Simulation summary

crystal & space group & system & functional & remark & result \\
\hline
Cu6CrO8 & Pm-3 & - & r2SCAN + SOC & - & Cu orbital moment for magnetization along [111] 0.029 μB; Cr orbital moment for magnetization along [111] -0.024 μB; Cu orbital moment for magnetization along [2 −1 −1] 0.032 μB; Cr orbital moment for magnetization along [2 −1 −1] -0.024 μB \\
ZnInGeAs3 & Cm & holes & r2SCAN + SOC & The undoped crystal's own electrons and holes change the coefficient by 10 μV/K or more up to 10¹⁹ per cm³ at 300 K, up to 10¹⁹ at 600 K and up to 10²⁰ at 900 K, and the second set's often at heavier doping and lower temperature too. Those values, of which some even have their sign reversed, hang on the gap, and on giving electrons and holes the same relaxation time. r2SCAN usually makes a gap too narrow. HSE06 gives these bands a gap of 0.25 eV & maximum S²σ/τ at 300 K 5.6 ×10¹⁰ W/(m K² s); maximum S²σ/τ at 600 K 20 ×10¹⁰ W/(m K² s); maximum S²σ/τ at 900 K 40 ×10¹⁰ W/(m K² s) \\
monoclinic Ba3 P2 Se8 & P2$_1$/c, No. 14 & $\mathrm{Ba_{i}}$ defect & r2SCAN+rVV10 with HSE06 band edges & further charges may be stable & trap level E$_t$ − E$_v$ (2+/0) 1.22 eV; trap depth E$_c$ − E$_t$ (2+/0) 0.82 eV \\
tetragonal Au3 Ti2 & P4/nmm, No. 129 & - & r²SCAN & - & density of states at the Fermi energy including spin-orbit interaction 0.42 per eV per atom \\